compound, symmetry, method, cell volume (Z = 1) [Å³]
cubic SbZn3, Pm-3m, r2SCAN+rVV10, 72.15